Within DFT (r2SCAN), Cu17Mg7O24 in Pmm2 is found to have a calculated density of 5.67 g/cc.
tetragonal Ba<sub>2</sub>Cu<sub>2</sub>BiSbF<sub>2</sub> in P4mm, tetragonal was studied in DFT (r2SCAN), where its calculated density equals 6.868 g/cc, its mean NN distance equals 2.640 Å, its unit-cell parameter a equals 4.509 Å and its average nearest-neighbor distance at the 4-coordinate Bi site equals 2.687 Å.
Within DFT (r2SCAN), tetragonal BaRu<sub>2</sub>B<sub>2</sub> in I4/mmm, tetragonal is found to have a calculated density of 6.63 g/cc, an E<sub>coh</sub> of 5.77 eV atom⁻¹ and a N(E<sub>F</sub>) of 0.478 per eV per atom.
GeTeS glass (atomic ratio Ge:Te:S = 32:30:38) was studied in r2SCAN+rVV10 (remark: a learned potential made the glass), where its mass density (ρ) equals 4.08 g/cc.
cubic SnGe in F-43m, cubic was studied in DFT (r2SCAN), where its calculated density equals 5.52 g/cc, its energy relative to competing phases equals 30 meV per atom, its E<sub>coh</sub> equals 3.54 eV atom⁻¹ and its N(E<sub>F</sub>) equals 0.00 per eV per atom.
CoGaB glass (atomic ratio Co:Ga:B = 73:12:15) was studied in DFT (r2SCAN) (remark: a learned potential made the glass), where its mass density (ρ) equals 8.41 g/cc.
Within DFT (r2SCAN), rhombohedral LaY<sub>3</sub>Al<sub>4</sub>O<sub>12</sub> in R32, rhombohedral is found to have a calculated density of 5.68 g/cc.
SnGeSe glass (atomic ratio Sn:Ge:Se = 13:34:53) was studied in r2SCAN+rVV10 (remark: a learned potential made the glass), where its mass density (ρ) equals 4.970 g/cc, its elastic modulus equals 26.120 GPa, its average coordination number equals 2.907, its bond length averaged over all bonds equals 2.557 Å and its formation energy equals -0.209 eV atom⁻¹.